DFT results

With r2SCAN, we obtain for the (001) surface of orthorhombic Ca2Au (Pnma, #62) (Ca termination above Au, Ca and Ca) an average surface stress (f_xx + f_yy)/2 (positive in tension) of 0.3 N/m.
Calculations on the (10-10) surface of hexagonal Na6MnTe4 (P6_3mc, #186) (Na termination above 2 Na) with r2SCAN+rVV10 yield an average surface stress (f_xx + f_yy)/2 (positive in tension) of -0.2 N/m.
Calculations on the (010) surface of orthorhombic HfZr2NiRh2Al3 (Amm2, #38) (Zr termination above Rh) with r2SCAN yield an average surface stress (f_xx + f_yy)/2 (positive in tension) of 1.7 N/m.
With r2SCAN, we obtain for the (103) surface of orthorhombic ErIrGe2 (Immm, #71) (ErGe2 termination above 2 Ge) an average surface stress (f_xx + f_yy)/2 (positive in tension) of 1.9 N/m.
Calculations on the (001) surface of orthorhombic TaRh2 (Pnma, #62) (Rh termination above Ta) with r2SCAN yield an average surface stress (f_xx + f_yy)/2 (positive in tension) of 2.7 N/m.
Calculations on the (100) surface of FeTi2O5 (Cmcm) (ending in half a plane of FeTi2O5 over FeTi2O5) with r2SCAN+U yield an average surface stress (f_xx + f_yy)/2 (positive in tension) of 2.1 N/m.
With r2SCAN, we obtain for the (001) surface of tetragonal ScFeC2 (P4/nmm, #129) (ScC termination above C) an average surface stress (f_xx + f_yy)/2 (positive in tension) of 4.0 N/m.
Calculations on the (0001) surface of hexagonal Rh5B4 (P6_3/mmc, #194) (Rh termination above B) with r2SCAN yield an average surface stress (f_xx + f_yy)/2 (positive in tension) of 3.7 N/m.
With r2SCAN, we obtain for the (101) surface of tetragonal NbRu (NbRu termination above NbRu) an average surface stress (f_xx + f_yy)/2 (positive in tension) of 3.5 N/m.
Calculations on the (20-1) surface of monoclinic Bi2S3 (C2/m, #12) (S termination above S and 2 Bi) with r2SCAN+rVV10 yield an average surface stress (f_xx + f_yy)/2 (positive in tension) of 0.5 N/m.
With r2SCAN, we obtain for the (100) surface of SrHo2S4 (Pnma) (ending in Sr over S) (remark: 4f levels left out) an average surface stress (f_xx + f_yy)/2 (positive in tension) of -0.3 N/m.
With r2SCAN, we obtain for the (111) surface of rock-salt ScAs (Fm-3m, #225) (a half layer of As termination above Sc) an average surface stress (f_xx + f_yy)/2 (positive in tension) of -0.6 N/m.